Simulation summary

| crystal | space group | theory | remark | result |
|---|---|---|---|---|
| Al4Se3STe2 | Cm | r2SCAN | - | hole conductivity effective mass (directional harmonic mean) 1.602 m₀ |
| MgCd4TeS4 | Imm2, #44 | r²SCAN+D3(BJ) | - | hole conductivity effective mass (directional harmonic mean) 0.468 m₀ |
| C6H4Br2O2Te | Pc, #7 | r²SCAN+D3(BJ) | - | hole conductivity effective mass (directional harmonic mean) 1.733 m₀ |
| GaB4As2P2Sb | P1, #1 | MS-B86bl | - | hole conductivity effective mass (directional harmonic mean) 0.267 m₀; GaB4P4Sb–GaB4As4Sb mixing energy (I-4 endmembers as reference) 2.523 meV/atom |
| SrNiTeO6 | P312, #149 | r2SCAN | - | hole conductivity effective mass (directional harmonic mean) 3.228 m₀ |
| KSbF4 | C2 | r2SCAN | doubtful | hole conductivity effective mass (directional harmonic mean) 4.242 m₀ |
| AgAlSSe | I212121, #24 | optB88-vdW | - | hole conductivity effective mass (directional harmonic mean) 1.069 m₀ |
| ZnPb5Se6 | C2/m, #12 | r2SCAN | - | hole conductivity effective mass (directional harmonic mean) 0.345 m₀ |